DFT results

PBE run on Y2Sc2AlN5 (R3m) finished: volume of the unit cell (hexagonal axes, 30 atoms) = 365.6 Å³, volume per atom = 12.19 Å³
r²SCAN+U run on CsLi₂FeF₆ (R3̄m, rhombohedral) finished: unit cell volume (hexagonal axes, 30 atoms) = 432.3 Å³
HSE06 run on Pt3CuAl2 (P3m1) finished: unit cell volume (6 atoms) = 87.31 Å³, volume per atom = 14.55 Å³
PBEsol run on Sn₂Si₂CGe₃ (R3m, rhombohedral) finished: unit cell volume (hexagonal axes, Z = 3) = 515.1 Å³, volume per atom = 21.46 Å³
PET-OMAD-S (machine-learned potential) run on YLu₂B₆ (R3̄m, rhombohedral) finished: cell volume V (hexagonal axes, Z = 3) = 301.2 Å³, volume per atom = 11.16 Å³
r²SCAN run on alpha-Zn₂V₂O₇ finished: unit cell volume (Z = 4) = 579.5 Å³, volume per atom = 13.17 Å³
vdW-DF3-opt1 run on BaZnGa (P6₃/mmc, hexagonal) finished: volume of the unit cell = 164.7 Å³, number of atoms in the cell = 6, volume per atom = 27.44 Å³
r²SCAN run on Na₃BiO₄ (P2/c, monoclinic) finished: cell volume V = 207.2 Å³, number of formula units Z = 2
r²SCAN run on Nd₃In₂Al₃O₁₂ (Ia3̄d, cubic) finished: volume of the unit cell = 2040 Å³, number of atoms in the cell = 160
PBEsol run on LaYSc₂O₆ (P3̄m1, trigonal) finished: conventional cell volume (10 atoms) = 140.2 Å³, volume per atom = 14.02 Å³
r²SCAN+rVV10 run on LiPb₂Br₄Cl (C2/m, monoclinic) finished: cell volume = 425.4 Å³, number of atoms in the cell = 16
PBEsol run on CsP₃ (I4/mcm, tetragonal) finished: unit cell volume = 566.9 Å³, number of formula units Z = 4, volume per atom = 35.43 Å³